{"compound": "Zn3BeS4", "space_group": "Pm", "method": "r²SCAN", "effective hole mass m_h* along the direction of largest mass [mₑ]": 1.73, "energy separation to the next band at the valence band maximum [eV]": 0.07, "closest approach in energy of the next band to the lowest conduction band in the vicinity of the CBM [eV]": 0.46, "minimum splitting between the top two valence bands near the VBM [eV]": 0.02}
{"compound": "copper(I) tetrabromoaluminate (CuAlBr4)", "space_group": "P-42c", "method": "r²SCAN+rVV10", "effective hole mass m_h* along the direction of largest mass [mₑ]": 6.50, "energy separation to the next band at the valence band maximum [eV]": 0.12, "closest approach in energy of the next band to the lowest conduction band in the vicinity of the CBM [eV]": 1.15, "minimum splitting between the top two valence bands near the VBM [eV]": 0.02}
{"compound": "CaMg2Sb2", "space_group": "P-3m1", "method": "r²SCAN+rVV10", "effective hole mass m_h* along the direction of largest mass [mₑ]": 0.75, "energy separation to the next band at the valence band maximum [eV]": 0.16, "closest approach in energy of the next band to the lowest conduction band in the vicinity of the CBM [eV]": 1.10, "minimum splitting between the top two valence bands near the VBM [eV]": 0.09, "larger of the average electron and hole effective masses [mₑ]": 0.33, "electron–hole directional contrast": 26.6}
{"compound": "LiZnBO3", "space_group": "C2/c", "method": "r²SCAN", "effective hole mass m_h* along the direction of largest mass [mₑ]": 14.31, "energy separation to the next band at the valence band maximum [eV]": 0.30, "closest approach in energy of the next band to the lowest conduction band in the vicinity of the CBM [eV]": 1.40, "minimum splitting between the top two valence bands near the VBM [eV]": 0.00, "absolute CBM offset between spin channels [eV]": 0.00, "abs(E_v↑ − E_v↓) [eV]": 0.00}
{"compound": "lead sulfide (PbS)", "space_group": "C2/m", "method": "r²SCAN", "effective hole mass m_h* along the direction of largest mass [mₑ]": 0.85, "energy separation to the next band at the valence band maximum [eV]": 0.35, "closest approach in energy of the next band to the lowest conduction band in the vicinity of the CBM [eV]": 0.15, "minimum splitting between the top two valence bands near the VBM [eV]": 0.20, "absolute CBM offset between spin channels [eV]": 0.00, "abs(E_v↑ − E_v↓) [eV]": 0.00, "experimental value": "PbS (Fm-3m): hole mass = 0.1 m_e"}
{"compound": "Li2MnN2", "space_group": "P-3m1", "method": "r²SCAN", "effective hole mass m_h* along the direction of largest mass [mₑ]": 3.97, "energy separation to the next band at the valence band maximum [eV]": 0.06, "closest approach in energy of the next band to the lowest conduction band in the vicinity of the CBM [eV]": 0.82, "minimum splitting between the top two valence bands near the VBM [eV]": 0.00}
{"compound": "K2ZrTeO6", "space_group": "Fm-3m", "method": "r²SCAN", "effective hole mass m_h* along the direction of largest mass [mₑ]": 2.00, "energy separation to the next band at the valence band maximum [eV]": 0.00, "closest approach in energy of the next band to the lowest conduction band in the vicinity of the CBM [eV]": 1.88, "minimum splitting between the top two valence bands near the VBM [eV]": 0.00, "absolute CBM offset between spin channels [eV]": 0.00, "abs(E_v↑ − E_v↓) [eV]": 0.00}
{"compound": "SrMgSnS4", "space_group": "I-4", "method": "r²SCAN", "effective hole mass m_h* along the direction of largest mass [mₑ]": 2.22, "energy separation to the next band at the valence band maximum [eV]": 0.36, "min[E_CB2(k) − E_CB1(k)] for k near the CBM [eV]": 1.26, "minimum splitting between the top two valence bands near the VBM [eV]": 0.28, "absolute CBM offset between spin channels [eV]": 0.00, "abs(E_v↑ − E_v↓) [eV]": 0.00}
{"compound": "CdAlSbSe", "space_group": "Pmn2_1", "method": "r²SCAN+rVV10", "remark": "or more", "effective hole mass m_h* along the direction of largest mass [mₑ]": 50}
{"compound": "triclinic CaGe2O5", "method": "r²SCAN", "effective hole mass m_h* along the direction of largest mass [mₑ]": 7.60, "energy separation to the next band at the valence band maximum [eV]": 0.36, "closest approach in energy of the next band to the lowest conduction band in the vicinity of the CBM [eV]": 2.43, "minimum splitting between the top two valence bands near the VBM [eV]": 0.17}
{"compound": "LuSc(BO3)2", "space_group": "P2_1/c", "method": "r²SCAN", "effective hole mass m_h* along the direction of largest mass [mₑ]": 2.88, "energy separation to the next band at the valence band maximum [eV]": 0.00, "closest approach in energy of the next band to the lowest conduction band in the vicinity of the CBM [eV]": 0.00, "minimum splitting between the top two valence bands near the VBM [eV]": 0.00, "absolute CBM offset between spin channels [eV]": 0.00, "abs(E_v↑ − E_v↓) [eV]": 0.00}
{"compound": "GeSbAsSe4", "space_group": "R3m", "method": "r²SCAN+rVV10", "effective hole mass m_h* along the direction of largest mass [mₑ]": 0.47, "energy separation to the next band at the valence band maximum [eV]": 1.36, "closest approach in energy of the next band to the lowest conduction band in the vicinity of the CBM [eV]": 0.33, "minimum splitting between the top two valence bands near the VBM [eV]": 0.59, "m*_max (electrons and holes, all directions) [mₑ]": 0.56}
{"compound": "Ag2CaGeS4", "space_group": "I222", "method": "r²SCAN", "effective hole mass m_h* along the direction of largest mass [mₑ]": 1.313, "energy separation to the next band at the valence band maximum [eV]": 1.99}
{"compound": "Cu2GaAlSe4", "space_group": "I-4", "method": "r²SCAN", "effective hole mass m_h* along the direction of largest mass [mₑ]": 0.96, "energy separation to the next band at the valence band maximum [eV]": 0.12, "closest approach in energy of the next band to the lowest conduction band in the vicinity of the CBM [eV]": 1.08, "minimum splitting between the top two valence bands near the VBM [eV]": 0.04, "larger of the average electron and hole effective masses [mₑ]": 0.81}
{"compound": "Li4FeSb2", "space_group": "Pma2", "method": "r²SCAN", "effective hole mass m_h* along the direction of largest mass [mₑ]": 0.85, "energy separation to the next band at the valence band maximum [eV]": 0.45, "closest approach in energy of the next band to the lowest conduction band in the vicinity of the CBM [eV]": 0.00, "minimum splitting between the top two valence bands near the VBM [eV]": 0.21, "absolute CBM offset between spin channels [eV]": 0.00, "abs(E_v↑ − E_v↓) [eV]": 0.00}
{"compound": "BPSe4", "space_group": "I222", "method": "r²SCAN", "effective hole mass m_h* along the direction of largest mass [mₑ]": 1.55, "energy separation to the next band at the valence band maximum [eV]": 0.97, "closest approach in energy of the next band to the lowest conduction band in the vicinity of the CBM [eV]": 1.68, "minimum splitting between the top two valence bands near the VBM [eV]": 0.48, "limited conduction-band density-of-states mass m_d from r²SCAN [mₑ]": 0.84}
{"compound": "CaMn5As4", "space_group": "C2/m", "method": "r²SCAN", "effective hole mass m_h* along the direction of largest mass [mₑ]": 4.26, "energy separation to the next band at the valence band maximum [eV]": 0.04, "closest approach in energy of the next band to the lowest conduction band in the vicinity of the CBM [eV]": 0.01, "minimum splitting between the top two valence bands near the VBM [eV]": 0.00}
{"compound": "tritin tetroxide (Sn3O4)", "space_group": "C2/m", "method": "r²SCAN", "effective hole mass m_h* along the direction of largest mass [mₑ]": 1.66, "energy separation to the next band at the valence band maximum [eV]": 2.03, "closest approach in energy of the next band to the lowest conduction band in the vicinity of the CBM [eV]": 0.45, "minimum splitting between the top two valence bands near the VBM [eV]": 1.67, "lightest in-plane electron effective mass (r2SCAN) [mₑ]": 0.35, "ratio of maximum to minimum in-plane electron effective mass in r2SCAN": 1.4}
{"compound": "wurtzite GaAs", "space_group": "P63mc", "method": "r²SCAN+rVV10", "effective hole mass m_h* along the direction of largest mass [mₑ]": 0.79, "energy separation to the next band at the valence band maximum [eV]": 0.00, "closest approach in energy of the next band to the lowest conduction band in the vicinity of the CBM [eV]": 0.01, "minimum splitting between the top two valence bands near the VBM [eV]": 0.00, "larger of the average electron and hole effective masses [mₑ]": 0.54, "electron–hole directional contrast": 1.2, "experimental value": "GaAs (F-43m): hole mass = 0.48 m_e"}
{"compound": "AgCdScI6", "space_group": "P312", "method": "r²SCAN+rVV10", "effective hole mass m_h* along the direction of largest mass [mₑ]": 0.84, "energy separation to the next band at the valence band maximum [eV]": 0.48, "closest approach in energy of the next band to the lowest conduction band in the vicinity of the CBM [eV]": 0.42, "minimum splitting between the top two valence bands near the VBM [eV]": 0.23, "m*_max (electrons and holes, all directions) [mₑ]": 0.84, "DOS effective mass (electron or hole, whichever is larger) [mₑ]": 1.23}
{"compound": "MnPS3", "space_group": "C2/m", "method": "r²SCAN+rVV10", "effective hole mass m_h* along the direction of largest mass [mₑ]": 8.48, "energy separation to the next band at the valence band maximum [eV]": 0.24, "closest approach in energy of the next band to the lowest conduction band in the vicinity of the CBM [eV]": 0.53, "minimum splitting between the top two valence bands near the VBM [eV]": 0.12}
{"compound": "BaAu2GeS4", "space_group": "I222", "method": "r²SCAN+rVV10", "effective hole mass m_h* along the direction of largest mass [mₑ]": 1.58, "energy separation to the next band at the valence band maximum [eV]": 1.30, "closest approach in energy of the next band to the lowest conduction band in the vicinity of the CBM [eV]": 1.57, "minimum splitting between the top two valence bands near the VBM [eV]": 1.19, "m*_max (electrons and holes, all directions) [mₑ]": 1.58}
{"compound": "double perovskite strontium aluminum tantalate", "method": "r²SCAN+rVV10", "effective hole mass m_h* along the direction of largest mass [mₑ]": 1.78, "energy separation to the next band at the valence band maximum [eV]": 0.00, "closest approach in energy of the next band to the lowest conduction band in the vicinity of the CBM [eV]": 0.00, "minimum splitting between the top two valence bands near the VBM [eV]": 0.00, "absolute CBM offset between spin channels [eV]": 0.00, "abs(E_v↑ − E_v↓) [eV]": 0.00}
{"compound": "In2Te3Se2", "space_group": "C2/m", "method": "r²SCAN+rVV10", "effective hole mass m_h* along the direction of largest mass [mₑ]": 11.78, "energy separation to the next band at the valence band maximum [eV]": 0.49, "closest approach in energy of the next band to the lowest conduction band in the vicinity of the CBM [eV]": 0.50, "minimum splitting between the top two valence bands near the VBM [eV]": 0.22, "avg. intralayer hole eff. mass [mₑ]": 0.53}
{"compound": "TlGa(BO3)2", "space_group": "R-3", "method": "r²SCAN", "effective hole mass m_h* along the direction of largest mass [mₑ]": 5.20, "energy separation to the next band at the valence band maximum [eV]": 0.52, "min[E_CB2(k) − E_CB1(k)] for k near the CBM [eV]": 4.33, "minimum splitting between the top two valence bands near the VBM [eV]": 0.17}
{"compound": "FeIn2GaTe4", "space_group": "C2", "method": "r²SCAN+rVV10", "effective hole mass m_h* along the direction of largest mass [mₑ]": 0.64, "energy separation to the next band at the valence band maximum [eV]": 0.57, "closest approach in energy of the next band to the lowest conduction band in the vicinity of the CBM [eV]": 0.02, "minimum splitting between the top two valence bands near the VBM [eV]": 0.37}
{"compound": "3R-zirconium dichloride", "method": "r²SCAN", "remark": "or more", "effective hole mass m_h* along the direction of largest mass [mₑ]": 50}
{"compound": "CsCr2NS2", "space_group": "Pmm2", "method": "r²SCAN+rVV10", "effective hole mass m_h* along the direction of largest mass [mₑ]": 13.8, "energy separation to the next band at the valence band maximum [eV]": 0.82, "closest approach in energy of the next band to the lowest conduction band in the vicinity of the CBM [eV]": 0.42, "minimum splitting between the top two valence bands near the VBM [eV]": 0.51}
{"compound": "ilmenite-type cadmium metagermanate", "method": "r²SCAN", "effective hole mass m_h* along the direction of largest mass [mₑ]": 3.57, "energy separation to the next band at the valence band maximum [eV]": 0.36, "closest approach in energy of the next band to the lowest conduction band in the vicinity of the CBM [eV]": 4.20, "minimum splitting between the top two valence bands near the VBM [eV]": 0.00, "absolute CBM offset between spin channels [eV]": 0.00, "abs(E_v↑ − E_v↓) [eV]": 0.00}
{"compound": "indium monotelluride (InTe)", "space_group": "C2/m", "method": "r²SCAN+rVV10", "effective hole mass m_h* along the direction of largest mass [mₑ]": 4.75, "energy separation to the next band at the valence band maximum [eV]": 0.46, "closest approach in energy of the next band to the lowest conduction band in the vicinity of the CBM [eV]": 1.09, "minimum splitting between the top two valence bands near the VBM [eV]": 0.26, "avg. intralayer hole eff. mass [mₑ]": 0.23, "experimental value": "InTe (tetragonal, I4/mcm): hole mass = 0.26 m_e"}
{"compound": "strontium hydride (SrH2)", "space_group": "Fm-3m", "method": "r²SCAN+rVV10", "effective hole mass m_h* along the direction of largest mass [mₑ]": 0.38, "energy separation to the next band at the valence band maximum [eV]": 3.00, "closest approach in energy of the next band to the lowest conduction band in the vicinity of the CBM [eV]": 5.00, "minimum splitting between the top two valence bands near the VBM [eV]": 3.00}
{"compound": "BiSbIBr", "space_group": "C2/m", "method": "r²SCAN+rVV10", "effective hole mass m_h* along the direction of largest mass [mₑ]": 3.92, "energy separation to the next band at the valence band maximum [eV]": 0.72, "closest approach in energy of the next band to the lowest conduction band in the vicinity of the CBM [eV]": 0.32, "minimum splitting between the top two valence bands near the VBM [eV]": 0.53, "larger of the average electron and hole effective masses [mₑ]": 0.69}